{"compound": "rhombohedral Ce₃CaRb₃S₈", "space_group": "R-3m, no. 166", "method": "r2SCAN+rVV10", "net magnetization [μB per atom]": 0.07}
{"compound": "tetragonal AuPt₂Mn", "space_group": "I4/mmm, no. 139", "method": "DFT (r2SCAN)", "CIELAB lightness": 84, "color coordinate a*": -4, "b*": -2, "C* value in CIELAB color space": 4}
{"compound": "cubic Ag₃Ge₅P₆", "space_group": "I-43m, no. 217", "method": "DFT (r2SCAN)", "remark": "signs depend on the cell's orientation", "piezoelectric matrix element e14 (stress-charge form) [C/m²]": -0.12}
{"compound": "monoclinic SnCeTl₂Te₄", "space_group": "P2/m, no. 10", "method": "r2SCAN+rVV10", "E_form [eV/atom]": -0.74}
{"compound": "tetragonal AgPt₄La₂Si₃", "space_group": "P-4m2, no. 115", "method": "DFT (r2SCAN)", "shear modulus [GPa]": 31.7, "elastic modulus [GPa]": 88.6, "Poisson's ratio (μ)": 0.40, "density [g/cm3]": 10.9, "bulk modulus B [GPa]": 144, "universal anisotropy index A^U": 1.7}
{"compound": "skutterudite iridium triphosphide", "space_group": "Im-3, no. 204", "system": "O_P defect, in the growth regime where the defect forms most readily", "method": "r2SCAN with HSE06 band edges", "formation energy with the Fermi level at midgap [eV]": 2.15}
{"compound": "cubic SnFe₄V", "space_group": "F-43m, no. 216", "method": "DFT (r2SCAN)", "3d orbital population per V atom (occupied states)": 3.9, "occupied V 3d band center relative to the Fermi level [eV]": -2.02, "3d orbital population per Fe atom (occupied states)": 6.7, "occupied Fe 3d band center relative to the Fermi level [eV]": -2.76, "5s orbital population per Sn atom (occupied states)": 1.4, "occupied Sn 5s band center relative to the Fermi level [eV]": -8.63}
{"compound": "cubic GaPtRhMn", "space_group": "F-43m, no. 216", "system": "in the MnRhPtAl lattice", "method": "AM05", "mean density of states in a window of roughly ±0.2 eV centred on EF [states/eV per atom]": 0.559, "⟨vF⟩ [10⁵ m/s]": 4.191, "spin polarisation in the vicinity of the Fermi level [%]": -17.18, "highest spin moment of any atom [μB]": 3.651}
{"compound": "monoclinic Al₂Na₇Sb₅", "space_group": "P2₁/m, no. 11", "method": "r2SCAN+rVV10", "energy above the hull (EAH) [meV per atom]": 0.0, "cohesive energy [eV/atom]": 2.61, "density [g/cm3]": 3.67, "ΔHf (incl. SOC) [eV/atom]": -0.508, "expt.": "Al2Na7Sb5 (monoclinic): density 3.6 g/cm³ (calculated from X-ray cell)"}
{"compound": "cubic TaBaF₇", "space_group": "Pa-3, no. 205", "method": "r2SCAN0", "theoretical lowest direct bandgap [eV]": 9.45, "density [g/cm3]": 6.23, "formation energy with respect to competing phases [meV per atom]": -157}
{"compound": "Co3Sb(PO4)4", "space_group": "Pm", "method": "r2SCAN+U", "mean atoms-in-molecules (AIM) charge on Co [e]": 1.62, "mean atoms-in-molecules (AIM) charge on Sb [e]": 3.14, "mean atoms-in-molecules (AIM) charge on P [e]": 3.86, "mean atoms-in-molecules (AIM) charge on O [e]": -1.46}
{"compound": "orthorhombic GaZn₂Ag₅Mg", "space_group": "Cmc2₁, no. 36", "method": "DFT (r2SCAN)", "magnitude of the Ga quadrupole coupling constant [MHz]": 19.7, "highest NQR transition frequency for Ga [MHz]": 11.2}